crystal, symmetry, functional, result
Ge5Se7, C2/m, SevenNet-0 (machine-learned potential), volume of the conventional unit cell (24 atoms) 617.6 Å³
La2MnIrN4, #65, r2SCAN, cell volume 221.0 Å³; number of atoms in the cell 16
PtCu6Tl, #187, r2SCAN, unit cell volume 107.1 Å³; number of formula units Z 1
Na4AuH3, #69, SevenNet-0 (machine-learned potential), unit cell volume (Z = 8) 1152 Å³
Ni3BeGa2, P4/mmm, r2SCAN, conventional cell volume 65.28 Å³; number of formula units Z 1
TlAuSe, #63, PBEsol, volume of the unit cell (Z = 4) 334.9 Å³
Ga4Te3Se3, #1, PBEsol, conventional cell volume 277.4 Å³; number of formula units Z 1
BaCaCu4In2, #25, HSE12s, cell volume 180.3 Å³; number of formula units Z 1
NbNiSi, #62, PET-OMat-S (machine-learned potential), cell volume 163.5 Å³; number of formula units Z 4
Cu2MgSiTe4, I-42m, r2SCAN, conventional cell volume 444.5 Å³; number of formula units Z 2
CaNpO4, #12, r2SCAN+rVV10, unit-cell volume (Z = 2) 150.8 Å³
SrCa3Zn, #8, r2SCAN, conventional cell volume (Z = 4) 770.3 Å³